MoIr (space group Pm-3m); r2SCAN; conventional cell volume (Z = 1) 30.64 Å³; volume per atom 15.32 Å³
Cu2AuAlSe4 (space group I-42m, No. 121); r2SCAN; conventional cell volume (Z = 2) 354.7 Å³
TiBr2 (space group Fm-3m); PET-OMat-S (machine-learned potential); conventional cell volume 297.6 Å³; number of formula units Z 4
K2NiCoH6 (space group P-3m1); MACE-MPA-0 (machine-learned potential); conventional cell volume (Z = 1) 126.2 Å³
Mg3MnCr8O16 (space group Cm, No. 8); PBE+U; conventional cell volume 614.3 Å³; number of atoms in the cell 56
Rb2Sc6S9 (space group P-31m, No. 162); r2SCAN; conventional cell volume (17 atoms) 392.9 Å³
theta-Al2O3; AM05; conventional cell volume (Z = 4) 189.7 Å³
CuAl3 (space group Pm-3m, No. 221); PBE; conventional cell volume (4 atoms) 60.72 Å³
Mg4CdCoO6 (space group P-3m1, No. 164); PET-OMat-S (machine-learned potential); conventional cell volume (12 atoms) 123.9 Å³
MgZnSe2 (space group Fdd2, No. 43); HSE06; conventional cell volume 789.6 Å³; number of formula units Z 8
Bi2Co2O5 (space group Ima2, No. 46); r2SCAN+U+rVV10; conventional cell volume 504.7 Å³; number of atoms in the cell 36
Hg2ZnSTe2 (space group P3m1, No. 156); r2SCAN+D3(BJ); conventional cell volume 176.7 Å³; number of formula units Z 1
ordered LiAl0.5Ga0.5Te0.5Se1.5 (space group P1, No. 1); PET-OMat-S (machine-learned potential); conventional cell volume (16 atoms) 407.2 Å³; volume per atom 25.45 Å³
Sr2CaSe3 (space group P-3m1, No. 164); WC; conventional cell volume (6 atoms) 169.8 Å³
Na8Ti5O14 (space group P-1, No. 2); r2SCAN; conventional cell volume (Z = 2) 628.6 Å³
ordered Ba0.5Sr0.5RuO3 (space group Amm2, No. 38); PBEsol; conventional cell volume 248.9 Å³; number of atoms in the cell 20
Na4TaO4Cl (space group C2/c, No. 15); PBE; conventional cell volume 625.2 Å³; number of formula units Z 4
cubic GaN; PBE; conventional cell volume 97.38 Å³; number of atoms in the cell 8
rock-salt ScN (space group Fm-3m); PBEsol; conventional cell volume (Z = 4) 88.98 Å³; volume per atom 11.12 Å³
Ba3Ge2P4 (space group P21/c, No. 14); r2SCAN+rVV10; conventional cell volume 1020 Å³; number of formula units Z 4
V6N2O (space group P-31m, No. 162); PBEsol; conventional cell volume (Z = 1) 92.80 Å³; volume per atom 10.31 Å³
Pd8Ge (space group I4/mmm, No. 139); r2SCAN; conventional cell volume 266.9 Å³; number of formula units Z 2
Nb3SeS8 (space group C2/m, No. 12); r2SCAN+D3(BJ); conventional cell volume (24 atoms) 478.2 Å³
Ba2HoBiO6 (space group Fm-3m, No. 225); r2SCAN; conventional cell volume (40 atoms) 632.0 Å³
wurtzite LiBr; MACE-MPA-0 (machine-learned potential); conventional cell volume 104.6 Å³; number of formula units Z 2
Mg2AlSbN4 (space group I-4, No. 82); r2SCAN+rVV10; conventional cell volume (16 atoms) 200.5 Å³
InSH (space group Pm, No. 6); LDA; conventional cell volume (Z = 2) 123.8 Å³; volume per atom 20.63 Å³
Cu3Sn (space group P63/mmc, No. 194); SG4; conventional cell volume (8 atoms) 110.9 Å³; volume per atom 13.86 Å³
rock-salt CrN (space group Fm-3m); PBE (remark: not the ground state); conventional cell volume 71.35 Å³; number of atoms in the cell 8
LaCrPuO6 (space group P-31c); r2SCAN; conventional cell volume (18 atoms) 254.7 Å³
Mo6CoAg (space group Pm-3, No. 200); EAM (force field); conventional cell volume 128.1 Å³; number of formula units Z 1
SnPt2STe5 (space group Cm, No. 8); r2SCAN+D3(BJ); conventional cell volume (18 atoms) 469.5 Å³